Computed values

We ran DFT-r2SCAN on Li2AuNpO6 [No. 12] and found that its CBM effective mass is 4.30 mₑ.